ordered In0.5Al0.5N in P-6m2, No. 187 by r2SCAN meta-GGA => unit cell volume 50.36 Å³, number of atoms in the cell 4
ZnAlB4 in Immm, No. 71 by DFT (PBEsol) => unit cell volume 103.9 Å³, number of atoms in the cell 12
Li2Pb2Mg2O5 in P-3m1, No. 164 by DFT (PBE) => unit cell volume (11 atoms) 134.3 Å³
Zn2GeTe4 in I-42m, No. 121 by r²SCAN+rVV10 => unit cell volume (Z = 2) 424.5 Å³, volume per atom 30.32 Å³
In3AlN3As in Pm, No. 6 by DFT (PBEsol) => unit cell volume (8 atoms) 137.8 Å³, volume per atom 17.23 Å³
stannite Cu2HgSnSe4 by DFT (PBEsol) => unit cell volume 386.1 Å³, number of formula units Z 2
HfZrTi2O8 in P1, No. 1 by PET-OMAD-S (machine-learned potential) => unit cell volume 126.0 Å³, number of formula units Z 1, volume per atom 10.50 Å³
Cu(BF4)2 in C2/m, No. 12 by r²SCAN+rVV10 => unit cell volume (Z = 2) 250.6 Å³
LiMg7GeV15O32 in R3 by r²SCAN+U => unit cell volume (hexagonal axes) 1788 Å³, number of formula units Z 3, volume per atom 10.64 Å³
ilmenite-type MgTiO3 by DFT (PBE) => unit cell volume (hexagonal axes) 315.3 Å³, number of formula units Z 6, volume per atom 10.51 Å³
CuV2O6 in P-1, No. 2 by DFT (PBEsol) => unit cell volume 112.2 Å³, number of atoms in the cell 9
CaFeIn3O4 in C2/m by r2SCAN meta-GGA => unit cell volume 2066 Å³, number of atoms in the cell 144, volume per atom 14.35 Å³
BaAg2SiS3Se in Cm, No. 8 by r2SCAN meta-GGA => unit cell volume (16 atoms) 381.9 Å³
K8(H6TeO6)(P8O24)·2H2O in P-1 by r2SCAN meta-GGA => unit cell volume 788.2 Å³, number of formula units Z 1
Sr2SiGeF2 in Cm, No. 8 by PET-MAD-S 1.6+D3(BJ) (machine-learned potential) => unit cell volume (12 atoms) 241.7 Å³, volume per atom 20.14 Å³
Cd3N2 in P-3m1, No. 164 by optB88-vdW => unit cell volume 78.16 Å³, number of formula units Z 1